Calculated properties

r²SCAN run on YbIn2P2 [R-3m] finished: P 3p orbital occupancy per atom = 3.8, barycentre of the filled part of the P 3p band referenced to the Fermi energy = -3.93 eV
r²SCAN run on VFeIrAl [F-43m] finished: V 3d orbital occupancy per atom = 3.8, barycentre of the filled part of the V 3d band referenced to the Fermi energy = -2.65 eV, Fe 3d orbital occupancy per atom = 6.9, barycentre of the filled part of the Fe 3d band referenced to the Fermi energy = -2.17 eV, Ir 5d orbital occupancy per atom = 8.0, barycentre of the filled part of the Ir 5d band referenced to the Fermi energy = -3.96 eV
r2SCAN+U run on NaBa3NpO6 [R-3c, rhombohedral] finished: O 2p orbital occupancy per atom = 5.0, mean energy of the filled oxygen 2p states measured from the valence band edge = -2.91 eV
r2SCAN+rVV10 run on CsInNpSe3 [P2_1/m, monoclinic] finished: Np 5f orbital occupancy per atom = 4.1, barycentre of the filled part of the Np 5f band referenced to the Fermi energy = -1.00 eV, Se 4p orbital occupancy per atom = 4.6, barycentre of the filled part of the Se 4p band referenced to the Fermi energy = -2.72 eV
r²SCAN run on Ti12ZnIn3 [P4/mmm] finished: Ti 3d orbital occupancy per atom = 2.9, barycentre of the filled part of the Ti 3d band referenced to the Fermi energy = -1.45 eV, Zn 3d orbital occupancy per atom = 9.9, barycentre of the filled part of the Zn 3d band referenced to the Fermi energy = -6.97 eV, In 5s orbital occupancy per atom = 1.2, barycentre of the filled part of the In 5s band referenced to the Fermi energy = -6.40 eV
r²SCAN run on Sr2RhAuIn4 [Amm2, orthorhombic] finished: In 5p orbital occupancy per atom = 2.3, barycentre of the filled part of the In 5p band referenced to the Fermi energy = -2.58 eV
r²SCAN run on AgGaO(SeO4) [C2/c, monoclinic] finished: Ag 4d orbital occupancy per atom = 9.9, mean energy of the filled silver 4d states measured from the valence band edge = -1.26 eV, Ga 4s orbital occupancy per atom = 0.5, mean energy of the filled gallium 4s states measured from the valence band edge = -7.03 eV, Ga 4p orbital occupancy per atom = 0.8, mean energy of the filled gallium 4p states measured from the valence band edge = -5.43 eV
r²SCAN run on SrPd2In3 [Cmcm, orthorhombic] finished: Pd 4d orbital occupancy per atom = 9.4, barycentre of the filled part of the Pd 4d band referenced to the Fermi energy = -3.19 eV, In 5s orbital occupancy per atom = 1.2, barycentre of the filled part of the In 5s band referenced to the Fermi energy = -5.82 eV, In 5p orbital occupancy per atom = 2.2, barycentre of the filled part of the In 5p band referenced to the Fermi energy = -2.84 eV
r²SCAN run on YbZnPb [P6_3mc, hexagonal] finished: Yb 5d orbital occupancy per atom = 2.0, barycentre of the filled part of the Yb 5d band referenced to the Fermi energy = -3.81 eV, Yb 4f orbital occupancy per atom = 13.8, barycentre of the filled part of the Yb 4f band referenced to the Fermi energy = -0.35 eV, Zn 3d orbital occupancy per atom = 9.9, barycentre of the filled part of the Zn 3d band referenced to the Fermi energy = -7.93 eV
r²SCAN run on Hf2RhPd [C2/m, monoclinic] finished: Hf 5d orbital occupancy per atom = 2.9, barycentre of the filled part of the Hf 5d band referenced to the Fermi energy = -2.64 eV, Rh 4d orbital occupancy per atom = 8.3, barycentre of the filled part of the Rh 4d band referenced to the Fermi energy = -3.21 eV, Pd 4d orbital occupancy per atom = 9.2, barycentre of the filled part of the Pd 4d band referenced to the Fermi energy = -3.95 eV
r²SCAN run on CeMgPa2O8 [I-4m2] finished: Pa 5f orbital occupancy per atom = 1.5, mean energy of the filled protactinium 5f states measured from the valence band edge = -1.63 eV, O 2p orbital occupancy per atom = 4.7, mean energy of the filled oxygen 2p states measured from the valence band edge = -1.97 eV
r²SCAN run on Gd2ThMg [P4/mmm, tetragonal] finished: Th 5f orbital occupancy per atom = 0.4, barycentre of the filled part of the Th 5f band referenced to the Fermi energy = -0.64 eV